Simulation summary

Crystal & Symmetry & Functional & Remark & Total spin moment per formula unit [μB] \\
\hline
Bi$_4$GeTe$_7$ & P$\bar{3}$m1 & r2SCAN+rVV10 & - & 0.00 \\
AlMn & Pm$\bar{3}$m & revTPSS & another spin order may be lower & 1.90 \\
LaSbO$_4$ & P2$_1$/c & HSE06 hybrid DFT & - & 0.00 \\
BeSiAs$_2$ & P$\bar{4}$m2 & HSE06 hybrid DFT & - & 0.00 \\
AlAgGeSe$_4$ & I$\bar{4}$ & r2SCAN+rVV10 & - & 0.00 \\
Mn2SnSe4 & I-42m & HSE06 hybrid DFT & - & 0.00 \\
Al$_2$Mn$_5$K$_3$Ge$_2$O$_{18}$ & P1 & r2SCAN meta-GGA & - & 0.00 \\
SnMn$_7$O$_{12}$ & R$\bar{3}$ & r2SCAN meta-GGA & another spin order may be lower & 27.0 \\